First-principles data

Q: What does r2SCAN meta-GGA give for SnIn2Rh2NiLa3 in Amm2?
A: The N_5d(EF) of La in states/(eV·La atom) is 0.62, the N_4f(EF) of La in states/(eV·La atom) is 0.087, the N_3d(EF) of Ni in states/(eV·Ni atom) is 0.54, the N_4d(EF) of Rh in states/(eV·Rh atom) is 0.38, the N_5s(EF) of In in states/(eV·In atom) is 0.030 and the N_5p(EF) of In in states/(eV·In atom) is 0.50.

Task: estimate the r2SCAN meta-GGA result for Pd5HfSc2 in Pbam.
Answer: N_3d(EF) of Sc in states/(eV·Sc atom) 0.52, N_5d(EF) of Hf in states/(eV·Hf atom) 0.99 and N_4d(EF) of Pd in states/(eV·Pd atom) 0.19

Task: estimate the r2SCAN meta-GGA result for Ga2AgY2 in P4/mbm.
Answer: N_4d(EF) of Y in states/(eV·Y atom) 1.00, N_4d(EF) of Ag in states/(eV·Ag atom) 0.093, N_4s(EF) of Ga in states/(eV·Ga atom) 0.029 and N_4p(EF) of Ga in states/(eV·Ga atom) 0.40

Q: What does r2SCAN meta-GGA give for Rh2Sc3 in P4/mmm?
A: The N_3d(EF) of Sc in states/(eV·Sc atom) is 0.45 and the N_4d(EF) of Rh in states/(eV·Rh atom) is 0.25.

Task: estimate the r2SCAN meta-GGA result for Hf in R-3m.
Answer: N_5d(EF) of Hf in states/(eV·Hf atom) 0.78

Task: estimate the r2SCAN meta-GGA result for YMgNi in C2/m.
Answer: N_4d(EF) of Y in states/(eV·Y atom) 0.94 and N_3d(EF) of Ni in states/(eV·Ni atom) 0.45

Q: What does r2SCAN meta-GGA give for Au3Ge2Sb2 in C2/m?
A: The N_5d(EF) of Au in states/(eV·Au atom) is 0.083, the N_4s(EF) of Ge in states/(eV·Ge atom) is 0.048, the N_4p(EF) of Ge in states/(eV·Ge atom) is 0.35, the N_5s(EF) of Sb in states/(eV·Sb atom) is 0.033 and the N_5p(EF) of Sb in states/(eV·Sb atom) is 0.49.

Q: What does r2SCAN meta-GGA give for MoMgSc in P4/nmm?
A: The N_3d(EF) of Sc in states/(eV·Sc atom) is 0.68 and the N_4d(EF) of Mo in states/(eV·Mo atom) is 0.63.

Q: What does r2SCAN meta-GGA give for In3MgLa12 in P4/mmm?
A: The N_5d(EF) of La in states/(eV·La atom) is 1.22, the N_4f(EF) of La in states/(eV·La atom) is 0.12, the N_5s(EF) of In in states/(eV·In atom) is 0.012 and the N_5p(EF) of In in states/(eV·In atom) is 0.51.

Q: What does r2SCAN meta-GGA give for Y2CoAl3 in R-3m?
A: The N_4d(EF) of Y in states/(eV·Y atom) is 0.70, the N_3d(EF) of Co in states/(eV·Co atom) is 0.56 and the N_3p(EF) of Al in states/(eV·Al atom) is 0.29.

Q: What does r2SCAN meta-GGA give for Al8Pd3Ca3 in C2/m?
A: The N_3d(EF) of Ca in states/(eV·Ca atom) is 0.25, the N_4d(EF) of Pd in states/(eV·Pd atom) is 0.11 and the N_3p(EF) of Al in states/(eV·Al atom) is 0.24.

Task: estimate the r2SCAN meta-GGA result for PdCo2Y4 in Cm.
Answer: N_4d(EF) of Y in states/(eV·Y atom) 0.66, N_3d(EF) of Co in states/(eV·Co atom) 0.56 and N_4d(EF) of Pd in states/(eV·Pd atom) 0.087

Q: What does r2SCAN meta-GGA give for Al6PtPd5 in Immm?
A: The N_4d(EF) of Pd in states/(eV·Pd atom) is 0.20, the N_5d(EF) of Pt in states/(eV·Pt atom) is 0.26 and the N_3p(EF) of Al in states/(eV·Al atom) is 0.29.

Task: estimate the r2SCAN meta-GGA result for Ca2Pt4Sn3 in Cmce.
Answer: N_3d(EF) of Ca in states/(eV·Ca atom) 0.26, N_5d(EF) of Pt in states/(eV·Pt atom) 0.31, N_5s(EF) of Sn in states/(eV·Sn atom) 0.082 and N_5p(EF) of Sn in states/(eV·Sn atom) 0.42

Q: What does r2SCAN meta-GGA give for Y3ScAu4 in P4/mmm?
A: The N_4d(EF) of Y in states/(eV·Y atom) is 0.65, the N_3d(EF) of Sc in states/(eV·Sc atom) is 0.79 and the N_5d(EF) of Au in states/(eV·Au atom) is 0.079.

Task: estimate the r2SCAN meta-GGA result for SnCuPd4 in C2/m.
Answer: N_4d(EF) of Pd in states/(eV·Pd atom) 0.31, N_3d(EF) of Cu in states/(eV·Cu atom) 0.16, N_5s(EF) of Sn in states/(eV·Sn atom) 0.11 and N_5p(EF) of Sn in states/(eV·Sn atom) 0.37

Task: estimate the r2SCAN meta-GGA result for MgPtAuZn in I-4m2.
Answer: N_5d(EF) of Pt in states/(eV·Pt atom) 0.37, N_5d(EF) of Au in states/(eV·Au atom) 0.15 and N_3d(EF) of Zn in states/(eV·Zn atom) 0.005

Q: What does r2SCAN meta-GGA give for SrNiZn2 in R-3m?
A: The N_4d(EF) of Sr in states/(eV·Sr atom) is 0.59, the N_3d(EF) of Ni in states/(eV·Ni atom) is 0.37 and the N_3d(EF) of Zn in states/(eV·Zn atom) is 0.012.

Task: estimate the r2SCAN meta-GGA result for MgNiGa in Imma.
Answer: N_3d(EF) of Ni in states/(eV·Ni atom) 0.38, N_4s(EF) of Ga in states/(eV·Ga atom) 0.029 and N_4p(EF) of Ga in states/(eV·Ga atom) 0.33

Q: What does r2SCAN meta-GGA give for CaYPd4Al2 in P-6m2?
A: The N_3d(EF) of Ca in states/(eV·Ca atom) is 0.33, the N_4d(EF) of Y in states/(eV·Y atom) is 0.75, the N_4d(EF) of Pd in states/(eV·Pd atom) is 0.16 and the N_3p(EF) of Al in states/(eV·Al atom) is 0.69.

Task: estimate the r2SCAN meta-GGA result for AlCu3Se4 in I-42m.
Answer: N_3d(EF) of Cu in states/(eV·Cu atom) 0.77, N_3p(EF) of Al in states/(eV·Al atom) 0.067 and N_4p(EF) of Se in states/(eV·Se atom) 0.87

Task: estimate the r2SCAN meta-GGA result for CaAg9Bi2 in R-3m.
Answer: N_3d(EF) of Ca in states/(eV·Ca atom) 0.36, N_4d(EF) of Ag in states/(eV·Ag atom) 0.039, N_6s(EF) of Bi in states/(eV·Bi atom) 0.021 and N_6p(EF) of Bi in states/(eV·Bi atom) 0.66

Q: What does r2SCAN meta-GGA give for AuNb4 in Fmmm?
A: The N_4d(EF) of Nb in states/(eV·Nb atom) is 0.88 and the N_5d(EF) of Au in states/(eV·Au atom) is 0.15.

Q: What does r2SCAN+rVV10 give for AgTe3 in Im-3m?
A: The N_4d(EF) of Ag in states/(eV·Ag atom) is 0.19, the N_5s(EF) of Te in states/(eV·Te atom) is 0.035 and the N_5p(EF) of Te in states/(eV·Te atom) is 0.67.

Q: What does r2SCAN meta-GGA give for La6Ga5Al in Immm?
A: The N_5d(EF) of La in states/(eV·La atom) is 0.47, the N_4f(EF) of La in states/(eV·La atom) is 0.060, the N_4s(EF) of Ga in states/(eV·Ga atom) is 0.032, the N_4p(EF) of Ga in states/(eV·Ga atom) is 0.22 and the N_3p(EF) of Al in states/(eV·Al atom) is 0.22.

Q: What does r2SCAN meta-GGA give for Zn5RuY6 in Cmmm?
A: The N_4d(EF) of Y in states/(eV·Y atom) is 0.78, the N_4d(EF) of Ru in states/(eV·Ru atom) is 0.25 and the N_3d(EF) of Zn in states/(eV·Zn atom) is 0.013.

Task: estimate the r2SCAN meta-GGA result for NbHf3Sc4N8 in R-3m.
Answer: N_3d(EF) of Sc in states/(eV·Sc atom) 0.26, N_5d(EF) of Hf in states/(eV·Hf atom) 0.30, N_4d(EF) of Nb in states/(eV·Nb atom) 1.24 and N_2p(EF) of N in states/(eV·N atom) 0.097

Q: What does r2SCAN meta-GGA give for GaTa3 in I-4?
A: The N_5d(EF) of Ta in states/(eV·Ta atom) is 0.82, the N_4s(EF) of Ga in states/(eV·Ga atom) is 0.025 and the N_4p(EF) of Ga in states/(eV·Ga atom) is 0.15.

Q: What does r2SCAN meta-GGA give for Au3Sb2 in P-3m1?
A: The N_5d(EF) of Au in states/(eV·Au atom) is 0.14, the N_5s(EF) of Sb in states/(eV·Sb atom) is 0.045 and the N_5p(EF) of Sb in states/(eV·Sb atom) is 0.73.

Q: What does r2SCAN meta-GGA give for VHfSi in P4/nmm?
A: The N_5d(EF) of Hf in states/(eV·Hf atom) is 0.37, the N_3d(EF) of V in states/(eV·V atom) is 0.69 and the N_3p(EF) of Si in states/(eV·Si atom) is 0.054.

Q: What does r2SCAN meta-GGA give for Ag2Pd4Ba3 in C2/m?
A: The N_5d(EF) of Ba in states/(eV·Ba atom) is 0.33, the N_4d(EF) of Pd in states/(eV·Pd atom) is 0.25 and the N_4d(EF) of Ag in states/(eV·Ag atom) is 0.055.

Q: What does r2SCAN meta-GGA give for Nb2HfC3 in Immm?
A: The N_5d(EF) of Hf in states/(eV·Hf atom) is 0.21, the N_4d(EF) of Nb in states/(eV·Nb atom) is 0.48 and the N_2p(EF) of C in states/(eV·C atom) is 0.16.